Zr2TaMo [P4mm] by r2SCAN => volume of the conventional unit cell (4 atoms) 79.04 Å³
tau-AlMn [P4/mmm] by LDA => unit cell volume (Z = 1) 24.52 Å³, volume per atom 12.26 Å³
AuH₄WNTe₄ [I-4] by MACE-MPA-0+D3(BJ) (machine-learned potential) => cell volume (22 atoms) 444.2 Å³
Ni₂ZrB₂ [I4/mmm] by SevenNet-l3i5 (machine-learned potential) => cell volume (Z = 2) 105.6 Å³
AgCuTi₄Zr₆ [I4/mmm] by MACE-MPA-0 (machine-learned potential) => conventional cell volume (24 atoms) 475.9 Å³, volume per atom 19.83 Å³
Ni₂ZnLu₂ [Immm] by PBEsol => conventional cell volume (10 atoms) 167.5 Å³, volume per atom 16.75 Å³
Fr2In2As2O [C2/m] by r2SCAN+rVV10 => volume of the unit cell 423.8 Å³, number of formula units Z 2
TiHfSi [P4/nmm] by PET-OMat-S (machine-learned potential) => volume of the unit cell (6 atoms) 103.6 Å³
Sn₂AsPS₆ [R3] by optB88-vdW => unit cell volume (hexagonal axes) 766.9 Å³, number of formula units Z 3, volume per atom 25.56 Å³
MnPt5Zn4 [P4/mmm] by PBEsol => unit-cell volume 140.6 Å³, number of atoms in the cell 10
Nb3In [P4/mmm] by HISS => volume of the conventional unit cell (Z = 1) 74.47 Å³, volume per atom 18.62 Å³
zincblende GaAs by BLYP => unit-cell volume (Z = 4) 201.1 Å³, volume per atom 25.14 Å³
BaVAsO6 [P-31m] by PBEsol => unit cell volume (Z = 2) 244.5 Å³
GaSrSi [P-6m2] by HSE06 => conventional cell volume 71.97 Å³, number of formula units Z 1, volume per atom 23.99 Å³
Mo₈N₅ [P-4m2] by r2SCAN => unit cell volume (13 atoms) 150.1 Å³
BaZrO3 [Imma] by r2SCAN => volume of the conventional unit cell 297.6 Å³, number of formula units Z 4
C8H26Al2N4 [P-1] by rVV10 (remark: doubtful: the cell isn't fully relaxed) => volume of the conventional unit cell (Z = 1) 327.9 Å³
Ga₄Cu₂AsPSe₄ [C222] by PET-OMAD-S (machine-learned potential) => cell volume V 514.1 Å³, number of formula units Z 2, volume per atom 21.42 Å³
In₃Ga₂As₂Bi₃ [R3m] by PBEsol => unit cell volume (hexagonal axes) 943.0 Å³, number of atoms in the cell 30, volume per atom 31.43 Å³
tetragonal TiSrO₃ [I4/mcm] by CHGNet 0.3.0 (machine-learned potential) => cell volume 245.2 Å³, number of atoms in the cell 20
Au₆SbAsS₆ [R3] by PBEsol => cell volume V (hexagonal axes, 42 atoms) 878.5 Å³
Ta₃B₄ [Immm] by r2SCAN => unit cell volume (14 atoms) 144.3 Å³, volume per atom 10.30 Å³
Cu2In3Bi2 [C2/m] by PET-MAD-S 1.6 (machine-learned potential) => cell volume V 326.5 Å³, number of formula units Z 2
BiTe₃ [R3m] by GFN1-xTB (tight binding) => cell volume V (hexagonal axes, Z = 3) 333.1 Å³
BiInCu₃Ni [P3m1] by PET-OMat-S (machine-learned potential) (remark: doubtful: it relaxed to a cell whose proportions differ from the given one's by over 8%) => cell volume (Z = 1) 100.4 Å³
RuIn3 [P42/mnm] by PBEsol => unit-cell volume (Z = 4) 352.8 Å³
Ir₃Nd₅ [P4/ncc] by revTPSS => unit cell volume 798.1 Å³, number of formula units Z 4
Ta4Mo3 [R-3m] by r2SCAN => unit-cell volume (hexagonal axes, Z = 3) 354.8 Å³
Cu₂Li₂O₃ [Immm] by r2SCAN => unit cell volume (14 atoms) 150.6 Å³, volume per atom 10.76 Å³
Sc3Ge5 [Fdd2] by r2SCAN => cell volume V 1196 Å³, number of formula units Z 8, volume per atom 18.68 Å³
delafossite AgLuO₂ [R-3m] by HSE06 => volume of the conventional unit cell (hexagonal axes) 189.8 Å³, number of atoms in the cell 12
PbGe [F-43m] by PET-OMAD-S (machine-learned potential) => volume of the unit cell 252.8 Å³, number of atoms in the cell 8